Simulation summary

Task: estimate the r2SCAN meta-GGA result for cubic Co₇Pt (space group Fm-3m, No. 225).
Answer: total spin moment 13.81 μB/formula unit

Q: What does M08-HX give for monoclinic Cs₃RbRhO₄ (space group Cm, No. 8) (remark: another spin order may be lower)?
A: The total spin moment is 3.00 μB/formula unit.

Task: estimate the r2SCAN meta-GGA result for monoclinic CaSn(AsO₄)₂ (space group C2/m, No. 12).
Answer: total spin moment 0.00 μB/formula unit

Task: estimate the r2SCAN meta-GGA result for monoclinic Sr₂TiO₄ (space group P2₁/m, No. 11).
Answer: total spin moment 0.00 μB/formula unit

Q: What does r2SCAN meta-GGA give for tetragonal Tl₂AmP₄O₁₂ (space group I-4, No. 82)?
A: The total spin moment is 7.00 μB/formula unit.

Task: estimate the r2SCAN meta-GGA result for orthorhombic CrTiO₄ (space group Cmmm, No. 65).
Answer: total spin moment 2.00 μB/formula unit

Q: What does DFT (PBE) give for Ta3Ni3OsB (space group Cmcm)?
A: The total spin moment is 0.00 μB/formula unit.

Task: estimate the rSCAN result for hexagonal MnB₂ (space group P6/mmm, No. 191).
Answer: total spin moment 0.00 μB/formula unit

Q: What does HSE06 hybrid DFT give for monoclinic RbTmW₂O₈ (space group C2/c, No. 15) (remark: 4f moments left out)?
A: The total spin moment is 0.00 μB/formula unit.

Task: estimate the r2SCAN+rVV10 result for triclinic H₁₀BPO₉ (space group P1, No. 1).
Answer: total spin moment 0.00 μB/formula unit

Q: What does r2SCAN meta-GGA give for Li2ZnO2 (space group P21/c)?
A: The total spin moment is 0.00 μB/formula unit.

Task: estimate the r2SCAN meta-GGA result for orthorhombic HfTiH₃ (space group Pma2, No. 28) (remark: the magnetic order is undecided).
Answer: total spin moment 0.00 μB/formula unit

Task: estimate the HSE06 hybrid DFT result for hexagonal Y₂O₂S (space group P6₃/mmc, No. 194).
Answer: total spin moment 0.00 μB/formula unit

Q: What does r2SCAN meta-GGA give for tetragonal LuCrFeSi₂ (space group P4/nmm, No. 129)?
A: The total spin moment is 0.00 μB/formula unit.

Task: estimate the r2SCAN+rVV10 result for B9O13Cl (space group C2).
Answer: total spin moment 0.00 μB/formula unit

Task: estimate the r2SCAN+rVV10 result for Li2TlAlS4 (space group I-42m).
Answer: total spin moment 0.00 μB/formula unit